Cu10AlIn (P-62m) by DFT-r2SCAN => cell volume V (12 atoms) 149.7 Å³
NiIr₅S₈ (F4̄3m) by DFT-r2SCAN => cell volume V 931.8 Å³, number of atoms in the cell 56
Au₂Al₂TeSe₃ (C2) by r²SCAN+rVV10 => cell volume V 400.0 Å³, number of formula units Z 2
SrPb2SnTe4 (R-3m) by DFT-r2SCAN => cell volume V (hexagonal axes, 24 atoms) 842.4 Å³
HfMoGe₂ (R3̄m) by DFT-HSE06 => cell volume V (hexagonal axes) 215.6 Å³, number of atoms in the cell 12
HfZrV₂Si₄ (Pmm2) by DFT-r2SCAN => cell volume V 125.0 Å³, number of formula units Z 1
Pt₃Ge₂ (Pnma) by DFT-r2SCAN => cell volume V 344.0 Å³, number of formula units Z 4
antifluorite magnesium plumbide by PBE+SOC => cell volume V 334.1 Å³, number of formula units Z 4
LaMn₂Ge₂N (Cmmm) by HSE03 => cell volume V 203.4 Å³, number of formula units Z 2, volume per atom 16.95 Å³
NbMoB (Cmcm) by DFT-r2SCAN => cell volume V 154.5 Å³, number of formula units Z 4
VCr₂GaO₆ (R3) by DFT-r2SCAN (remark: not the ground state) => cell volume V (hexagonal axes, 30 atoms) 296.2 Å³, volume per atom 9.874 Å³
t-zirconia by DFT (LDA) => cell volume V (6 atoms) 64.91 Å³
B32 LiCd by DFT-PBE => cell volume V (16 atoms) 298.8 Å³
GeV₅C₅Sn (Pmm2) by DFT-PBEsol => cell volume V 160.3 Å³, number of atoms in the cell 12
zinc-blende mercury telluride by r²SCAN+D3(BJ)+SOC => cell volume V 275.8 Å³, number of atoms in the cell 8
Nb₂WMo (Fm3̄m) by DFT-r2SCAN => cell volume V 268.2 Å³, number of formula units Z 4
Na₂SiN₂ (Pbcn) by DFT-r2SCAN => cell volume V (Z = 4) 247.8 Å³
HfSeS (R3m) by HSE06+D3 => cell volume V (hexagonal axes) 207.6 Å³, number of atoms in the cell 9
Li₄Ag₂In (P2/m) by r²SCAN+rVV10 => cell volume V (14 atoms) 232.5 Å³
Ti₂AlAg (P4/mmm) by DFT-PBEsol => cell volume V (Z = 1) 63.88 Å³, volume per atom 15.97 Å³
ilmenite-type potassium metaantimonate by DFT-HSE06 => cell volume V (hexagonal axes, 30 atoms) 462.9 Å³
Th₅Ge₄Te (Immm) by r²SCAN+rVV10 => cell volume V (20 atoms) 575.0 Å³
PdPb2 (I4/mcm) by SCAN => cell volume V (12 atoms) 280.1 Å³
CoNiIn2 (P4/mmm) by DFT-HSE06 (remark: doubtful: the cell isn't fully relaxed) => cell volume V 63.02 Å³, number of formula units Z 1